Simulation summary

* Ca5LaIn3 in P63/mcm, hexagonal: r2SCAN meta-GGA energy above the convex hull 60 meV per atom, cohesive energy 2.83 eV atom⁻¹, density of states at the Fermi level 1.01 per eV per atom, bare electronic specific heat coefficient γ 21.51 mJ/(mol K²), mass density 3.94 g/cm^3
* VNbWRu3 in P4mm, tetragonal: PBEsol+DMFT electronic specific heat coefficient 15.540 mJ/(mol K²)